DFT results

## GeSi5 (P2/m, monoclinic)
GGA-PBEsol results
volume of the conventional unit cell: 245.5 Å³
number of atoms in the cell: 12

## K3Li2Th3P4 (R-3m, rhombohedral)
r2SCAN+rVV10 results
volume of the conventional unit cell (hexagonal axes): 1128 Å³
number of formula units Z: 3

## WTi3Si4 (Pmm2)
PET-OMat-S (machine-learned potential) results
volume of the conventional unit cell: 119.1 Å³
number of formula units Z: 1
volume per atom: 14.89 Å³

## CaPbHf2O6 (Amm2, orthorhombic)
GGA-PBE results
volume of the conventional unit cell: 275.4 Å³
number of formula units Z: 2

## GeTeSe (P21/c)
r2SCAN+rVV10 results
volume of the conventional unit cell (Z = 16): 1626 Å³
volume per atom: 33.87 Å³

## CsCl-type CoGa
r²SCAN results
volume of the conventional unit cell: 23.02 Å³
number of atoms in the cell: 2

## Na3RhSi (P4/nmm, tetragonal)
r²SCAN results
volume of the conventional unit cell: 259.2 Å³
number of atoms in the cell: 10

## Ti3TaIn2C2 (P3m1, trigonal)
r²SCAN results
volume of the conventional unit cell: 120.6 Å³
number of atoms in the cell: 8
volume per atom: 15.07 Å³

## body-centered cubic Nb
SCAN results
volume of the conventional unit cell: 36.29 Å³
number of atoms in the cell: 2

## AgIn (Amm2, orthorhombic)
HSE results
volume of the conventional unit cell (Z = 6): 269.1 Å³

## CsCaLuF6 (F-43m)
r²SCAN results
volume of the conventional unit cell (36 atoms): 688.0 Å³

## AuZr2 (I4/mmm, tetragonal)
RPBE results
volume of the conventional unit cell: 130.6 Å³
number of atoms in the cell: 6
volume per atom: 21.77 Å³

## PdSeS (P2_1/c, monoclinic)
GGA-PBEsol results
remark: doubtful
volume of the conventional unit cell (Z = 4): 241.2 Å³
volume per atom: 20.10 Å³

## ZrTiSe4 (P2/m)
BEEF-vdW results
remark: doubtful: it relaxed to a cell whose proportions differ from the given one's by over 8%
volume of the conventional unit cell (6 atoms): 155.9 Å³

## GaSe2S4Cl3 (P-1, triclinic)
r2SCAN+D4 results
volume of the conventional unit cell (20 atoms): 555.2 Å³

## Ca2Mn3Sb2O12 (P312, trigonal)
r²SCAN results
volume of the conventional unit cell: 230.5 Å³
number of formula units Z: 1

## CuHf2F11 (C2/c, monoclinic)
r²SCAN results
volume of the conventional unit cell (56 atoms): 726.3 Å³

## LiZnI3 (C222_1, orthorhombic)
r2SCAN+rVV10 results
volume of the conventional unit cell: 695.6 Å³
number of atoms in the cell: 20

## Sc2CBr (P63/mmc)
r²SCAN results
volume of the conventional unit cell (8 atoms): 135.8 Å³

## CaO2 (Immm)
r²SCAN results
volume of the conventional unit cell: 76.18 Å³
number of formula units Z: 2

## HgPb2Sn2Te5 (R3m, rhombohedral)
GGA-PBEsol results
volume of the conventional unit cell (hexagonal axes, 30 atoms): 934.1 Å³

## Co2Ag2AlAs (P3m1, trigonal)
PET-OMat-S (machine-learned potential) results
volume of the conventional unit cell (Z = 1): 91.75 Å³
volume per atom: 15.29 Å³

## Pb2SnTiO6 (P4/mmm)
GGA-PBEsol results
volume of the conventional unit cell: 127.9 Å³
number of atoms in the cell: 10
volume per atom: 12.79 Å³

## ScAl3B2N6 (Cm, monoclinic)
r²SCAN results
volume of the conventional unit cell: 245.4 Å³
number of formula units Z: 2
volume per atom: 10.22 Å³